Computed values

Calculations on CoFeSi2 in P21 with PBEsol+DMFT at 600 K with a fixed double counting yield a smaller of the magnetic-ion shares of the valence and conduction band edge states in DMFT, taken as 0 when no gap exists or a wide band sets it of 0.00 % and a site-averaged persistent magnetic moment μ_Fe in DMFT of 0.42 μB.
Calculations on Co3W in Pm-3n (ferromagnetic configuration) with HSE06 yield a calculated E_gap of 0.00 eV.
With r2SCAN, we obtain for ZnCuY2 in P4/mmm a bare Drude plasma energy of 4.21 eV, a minimum Drude plasma frequency over polarization directions of 4.04 eV, a lowest bulk plasmon energy of 12.29 eV, a −ε′/ε″ (633 nm) of 0.09, a solar-weighted absorptance of an optically thick sample of 45 % and a luminous transmittance of a 10 nm thick film of 39 %.
Calculations on AuPtPd2Sc4 in R-3m with r2SCAN yield an ε_2 at 0.5 eV excluding the intraband (Drude) term of 73, an ε_2 at 0.75 eV excluding the intraband (Drude) term of 21, an ε_2 at 1 eV excluding the intraband (Drude) term of 12, an ε_2 at 1.25 eV excluding the intraband (Drude) term of 7.2, an ε_2 at 1.5 eV excluding the intraband (Drude) term of 6.7 and an ε_2 at 2 eV excluding the intraband (Drude) term of 5.3.
Calculations on a carbon interstitial defect (C_i) in a-Zr0.1818Al0.1818O0.6364 (averaged over sites, E_F = E_VBM, μ_C = E(graphite) per atom) with r2SCAN (remark: the same calculation in HSE06 failed its lab check; a learned potential made the glass) yield a ΔE_f (charge state +4) of -4.33 eV, a ΔE_f (charge state +3) of -1.64 eV, a ΔE_f (charge state +2) of -0.57 eV, a ΔE_f (charge state +1) of 2.06 eV, a ΔE_f (charge state 0) of 4.62 eV and a ΔE_f (charge state -1) of 7.33 eV.
With r2SCAN+SOC, we obtain for bismuth on the mercury site (Bi_Hg) in cinnabar-type mercury selenide (substitution level 1/12) (remark: doubtful: it includes the strain energy of another functional's geometry) an energy of substitution of 1.06 eV.
With r2SCAN, we obtain for In2CrTeO8 in Cmmm an elastic tensor component C11 of 464 GPa, an elastic tensor component C12 of 40.2 GPa, an elastic tensor component C13 of 165 GPa, an elastic tensor component C22 of 293 GPa, an elastic tensor component C23 of 101 GPa and an elastic tensor component C33 of 397 GPa.
With r2SCAN, we obtain for BiHfZrO6 in Cmm2 an energy above the ground-state hull of 87 meV per atom, a cohesive energy of the solid of 6.28 eV per atom, a volumetric mass density of 7.84 g/cm3 and a DFT+SOC formation energy of -2.736 eV per atom.
Calculations on NaC3H2O3N3·H2O in P-1 with r2SCAN+rVV10 yield a m*_e (∥ layers) of 5.3 mₑ, an electron DOS effective mass of 7.3 mₑ, a N_c at 300 K of 5e+20 per cm³, an energy distance from the lowest conduction band to the next of 0.11 eV, a hole effective mass m_h* of 18 mₑ and a hole effective mass parallel to the layers of 20 mₑ.
Calculations on FeSn3P6O24 in R3 with r2SCAN+U yield an energy above the ground-state hull of 102 meV per atom, a volumetric mass density of 3.45 g/cm3 and a DFT+SOC formation energy of -2.092 eV per atom.
With r2SCAN + SOC, we obtain for electron transport in Ir5Sc2SiB2 in P4/mbm (remark: The undoped crystal's own electrons and holes change the coefficient by 10 μV/K or more up to 10²¹ per cm³ at 300 K, up to 10²¹ at 600 K and up to 10²¹ at 900 K, and the second set's often at heavier doping and lower temperature too. Those values hang on the overlap, and on giving electrons and holes the same relaxation time. r2SCAN can close a real gap. HSE06 gives these bands no gap) a 600 K Seebeck coefficient when doped to 1e+18 carriers per cubic centimeter of -38 μV/K, a 600 K Seebeck coefficient when doped to 1e+19 carriers per cubic centimeter of -38 μV/K, a 600 K Seebeck coefficient when doped to 1e+20 carriers per cubic centimeter of -37 μV/K and a 600 K Seebeck coefficient when doped to 1e+21 carriers per cubic centimeter of -29 μV/K.
Calculations on Al2Ga2InAs5 in I-4m2 with MGGAC yield a calculated lowest direct band-gap energy E_dir of 1.893 eV.
With r2SCAN, we obtain for rock salt hafnium carbide in Fm-3m a volumetric mass density of 12.66 g/cm3, an E_compound − E_competing phases of -79 meV per atom, a cohesive energy of the solid of 8.07 eV per atom and a total density of states (TDOS) at E_F of 0.12 per eV per atom. Measurements on it find a density of 12.76 g/cm³ (cubic, theoretical (fully dense)) and a cohesive energy of 380 kcal/mol.
Calculations on BaCu3Sb2 in C2/m with r2SCAN (remark: elastically unstable) yield an elastic tensor component C44 of 17.1 GPa, an elastic tensor component C55 of 31.5 GPa, an elastic tensor component C66 of 15.1 GPa, an elastic tensor component C15 of -16.5 GPa, an elastic tensor component C25 of 2.0 GPa and an elastic tensor component C35 of 5.9 GPa.
With r2SCAN, we obtain for CuPtTi in I4mm a N(E_F) of 0.48 per eV per atom.
Calculations on the (1-11) surface plane of barium hexafluoroantimonate in P-1 (F-terminated, with F and F beneath, from the bulk band edges) with HSE06 yield a surface IP of 11.74 eV.
With r2SCAN+rVV10, we obtain for C16H12ClNOS in P-1 a V_zz at the O nucleus of -13.9 ×10²¹ V/m², an EFG asymmetry parameter η at the O site of 0.40, a magnitude of e²qQ/h at the O site of 8.63 MHz, a highest O NQR frequency of 2.52 MHz, a V_zz at the N nucleus of -6.76 ×10²¹ V/m² and an EFG asymmetry parameter η at the N site of 0.48.
Calculations on Ga3IrLa8 in P63mc with r2SCAN yield a Ga 4s orbital occupancy per atom of 1.2, an occupied Ga 4s band centre relative to E_F of -5.86 eV, a Ga 4p orbital occupancy per atom of 2.2 and an occupied Ga 4p band centre relative to E_F of -1.34 eV.
With r2SCAN, we obtain for rubidium permanganate in Pnma a volumetric mass density of 3.31 g/cm3. In experiments on it, the density is 3.24 g/cm³.
With HSE06, we obtain for Ce2PBr2 in P-3m1 a calculated E_gap of 0.00 eV.
Calculations on AlGa4Sb4As in I-4m2 with HSE06 yield a transverse acoustic velocity v_T in polycrystalline form of 2.640 km s⁻¹ and a Debye temperature from elastic constants of 287.7 K.
With r2SCAN, we obtain for Pt4Pd5Rh in C2/m a net magnetic moment μ of 0.45 μB/atom.
Calculations on indium on the niobium site (In_Nb) in B-niobium pentoxide with DD-RSH-CAM (remark: further charges may be stable) yield an E_ZPL (electron capture, initial charge -1) of 2.71 eV, a Franck-Condon shift d_FC for capture of an electron by a center of charge -1 of 1.81 eV, an average phonon energy for electron capture in charge state -1 of 51 meV, a lower-bound Huang-Rhys factor for capture of an electron by the defect with charge -1 of 35.5, a configuration-coordinate crossing-point barrier for electron capture by the -1 charge state of 0.11 eV and an emission peak energy for radiative electron capture in charge state -1 of 0.89 eV.
With r2SCAN, we obtain for AlRh5Ti4 in P4/mmm a mean Ti Bader volume of 9.5 Å³, a mean Rh Bader volume of 20.1 Å³ and a mean Al Bader volume of 5.5 Å³.